Computed values

Formula & Symmetry & Functional & Remark & Result \\
\hline
SnAl$_2$Rh$_2$ & P$\bar{3}$m1 & vdW-DF3-opt1 & - & unit cell volume 83.69 Å³; number of atoms in the cell 5; volume per atom 16.74 Å³ \\
lonsdaleite-type Sn & - & LDA & - & unit cell volume (4 atoms) 134.1 Å³; volume per atom 33.53 Å³ \\
Zn$_4$Ni$_3$Y$_{12}$ & R3 & r2SCAN+rVV10 & - & unit cell volume (hexagonal axes) 1405 Å³; number of atoms in the cell 57 \\
GdCoSi2 & Cmcm & r2SCAN & - & unit cell volume 261.4 Å³; number of formula units Z 4 \\
Zn$_3$HgBe$_3$S$_7$ & R3m & PBEsol & - & unit cell volume (hexagonal axes, 42 atoms) 746.2 Å³ \\
ZnPt$_4$Ni$_3$ & I4/mmm & r2SCAN & - & unit cell volume (Z = 2) 214.1 Å³; volume per atom 13.38 Å³ \\
CuGa3P2Se2 & C2 & r2SCAN & - & unit cell volume (16 atoms) 337.0 Å³ \\
Ir3SBr7 & P3m1 & vdW-DF3-opt2 & - & unit cell volume (Z = 1) 267.3 Å³ \\
TaCuCs$_2$Se$_4$ & C2 & HSE06 & - & unit cell volume (Z = 2) 561.8 Å³ \\
Fe$_2$BaS$_3$ & Cmcm & PBEsol & - & unit cell volume (24 atoms) 450.0 Å³; volume per atom 18.75 Å³ \\
PtLa$_2$Se$_4$ & P2$_1$/c & r2SCAN+rVV10 & - & unit cell volume (14 atoms) 352.0 Å³ \\
Th7Rh3 & P63mc & MACE-MPA-0 (a learned potential that was trained on PBE), at its own relaxed structure and not DFT's & - & unit cell volume (Z = 2) 545.0 Å³ \\
TiScO3 & Pm-3m & r2SCAN & - & unit cell volume 55.60 Å³; number of formula units Z 1 \\
Pd$_2$EuSi$_2$ & I4/mmm & B3LYP & - & unit cell volume (Z = 2) 189.0 Å³; volume per atom 18.90 Å³ \\
rocksalt HfC & - & PBE & - & unit cell volume (8 atoms) 101.0 Å³ \\
GeSbTe$_3$ & R3m & vdW-DF-cx & - & unit cell volume (hexagonal axes) 436.6 Å³; number of atoms in the cell 15 \\
ZnCdSSe & P3m1 & PBE+D4 & - & unit cell volume 96.72 Å³; number of atoms in the cell 4 \\
Fe$_2$MnScC & P4/mmm & r2SCAN & - & unit cell volume (Z = 1) 63.70 Å³; volume per atom 12.74 Å³ \\
NbHfSi$_2$ & Immm & PET-OMat-S (machine-learned potential) & - & unit cell volume (8 atoms) 134.5 Å³ \\
rutile-type ZrO$_2$ & - & PBEsol & - & unit cell volume (6 atoms) 75.80 Å³ \\
Na$_2$Ga$_2$GeSn & P$\bar{6}$m2 & r2SCAN & - & unit cell volume 125.9 Å³; number of formula units Z 1 \\
GaAu$_8$ & I4/mmm & r2SCAN & - & unit cell volume 312.3 Å³; number of formula units Z 2 \\
Bi$_4$CsTe$_6$ & C2/m & r2SCANh & - & unit cell volume (88 atoms) 3353 Å³ \\
Ti4AlSi3 & I4/mmm & PBEsol & - & unit cell volume (16 atoms) 229.4 Å³; volume per atom 14.34 Å³ \\
SnCeMg & I4/mmm & r2SCAN & - & unit cell volume 329.2 Å³; number of atoms in the cell 12; volume per atom 27.44 Å³ \\
Al$_2$GaAs$_3$ & Imm2 & PBE & - & unit cell volume 284.7 Å³; number of atoms in the cell 12; volume per atom 23.72 Å³ \\
CuNi$_2$Si & I4/mmm & rev-vdW-DF2 & - & unit cell volume 87.68 Å³; number of formula units Z 2 \\
CdScLa & P4/nmm & r2SCAN & - & unit cell volume (6 atoms) 176.2 Å³ \\
Rb2MoI4Br2 & I4/mmm & MACE-MPA-0 (machine-learned potential) & doubtful: it relaxed to a cell whose proportions differ from the given one's by over 8% & unit cell volume 725.1 Å³; number of atoms in the cell 18 \\
AsO2 & Im-3m & r2SCAN+D3(BJ)-ATM & - & unit cell volume 404.6 Å³; number of atoms in the cell 36; volume per atom 11.24 Å³ \\
Ag$_2$Sr$_2$PAs & P$\bar{6}$m2 & r2SCAN0 & - & unit cell volume 143.8 Å³; number of formula units Z 1 \\
Ru$_2$SrGe$_2$ & I4/mmm & r2SCAN & - & unit cell volume (10 atoms) 192.7 Å³ \\